Crystal; Space group; Functional; Vibrational entropy (50 K) [J/(mol K)]; Vibrational entropy (100 K) [J/(mol K)]; Vibrational entropy (200 K) [J/(mol K)]; Vibrational entropy (298 K) [J/(mol K)]; Vibrational entropy (600 K) [J/(mol K)]; Vibrational entropy (1000 K) [J/(mol K)]
Ge1 Hf3 O8; I-42m, no. 121; r²SCAN; 16; 56; 145; 223; 398; 542
Hf3ZrO8; P1; r²SCAN; 12; 50; 139; 221; 398; 544
Al1 B6 O18 Sc1 Sr6; R-3, no. 148; r²SCAN; 32; 134; 358; 550; 979; 1347
La1 N3 Ta1; Cm, no. 8; r²SCAN; 9.0; 30.0; 70.5; 104.0; 178.5; 238.5
N8 Sc1 Zr6; Fm-3m, no. 225; r²SCAN; 10; 52; 164; 266; 492; 675
Er1 S2 Tl1; R-3m, no. 166; r2SCAN+rVV10; 31.6; 68.4; 123.6; 160.0; 227.6; 278.4
Rb3AsO4; Pnma; r²SCAN; 43.2; 108.0; 197.6; 260.8; 384.8; 483.2
Cs3AuTe2; R-3c; r2SCAN+rVV10; 113.4; 201.0; 299.4; 358.2; 462.0; 538.2
CaAlAsO; P63mc; r²SCAN; 6.4; 25.6; 66.0; 97.2; 160.4; 210.0
Co1 Ir1 O6 Sr1; P312, no. 149; r2SCAN+U; 16.2; 49.5; 117.9; 178.2; 311.4; 420.3
Sr5B4TeO14; P4/mnc; r²SCAN; 53; 151; 334; 482; 811; 1090
Ca1 O5 Te2; P21/c, no. 14; r²SCAN; 21.6; 60.0; 131.2; 188.8; 310.4; 407.2
H6 O12 P3 Sc1; R3c, no. 161; r²SCAN; 37; 103; 224; 330; 581; 807
Rb3Rh2Br9; P63/mmc; r2SCAN+rVV10; 132; 291; 501; 634; 874; 1051
orthorhombic ZnGeN2; -; r²SCAN; 2.8; 14.8; 42.8; 67.6; 124.4; 172.4
Au3 K3 O2 Rb4; Immm, no. 71; r²SCAN; 180; 331; 516; 630; 835; 988